First-principles data

Ba₂MgZnGe₂ (C2/m) by HSE06 (remark: doubtful: it includes the strain energy of another functional's geometry) -> energy of mixing from BaZnGe and BaMgGe in the P63/mmc structure 11.09 meV/atom